Computed values

[DFT-r2SCAN] RhAgIn2 (P4/mmm): interband ε2 (3 eV) = 10, interband ε2 (5 eV) = 8.2
[DFT-r2SCAN] MgPdPtCu (Pmmm): interband ε2 (3 eV) = 10, interband ε2 (5 eV) = 5.8
[r²SCAN+rVV10] Tl4Br3F2 (C2/m): interband ε2 (3 eV) = 0.19, interband ε2 (5 eV) = 4.6
[r²SCAN+rVV10] CuS2F (C2221): interband ε2 (3 eV) = 2.9, interband ε2 (5 eV) = 2.4
[DFT-r2SCAN] WCo8 (I4/mmm): interband ε2 (0.5 eV) = 95, interband ε2 (0.75 eV) = 52, interband ε2 (1 eV) = 41, interband ε2 (1.25 eV) = 39, interband ε2 (1.5 eV) = 40, interband ε2 (2 eV) = 34
[DFT-r2SCAN] Sr3Mg4Ge4 (Immm): interband ε2 (0.5 eV) = 1.5, interband ε2 (0.75 eV) = 1.7, interband ε2 (1 eV) = 2.0, interband ε2 (1.25 eV) = 3.8, interband ε2 (1.5 eV) = 8.2, interband ε2 (2 eV) = 18
[DFT-r2SCAN] Ba3Zn8 (Immm): interband ε2 (3 eV) = 5.8, interband ε2 (5 eV) = 3.7
[DFT-r2SCAN] Sc2Mg3Al3 (Pm): interband ε2 (3 eV) = 15, interband ε2 (5 eV) = 7.5